First-principles data

When Tb3CuSnS7 (space group P63) (at 600 K) is calculated with r2SCAN, the size of cubic forces relative to harmonic forces in per cent for classical thermal motion is 26, the 4ph percentage of the scattering rate of heat-carrying modes is 14 and the percentage contribution of tunneling to thermal conductivity is 33.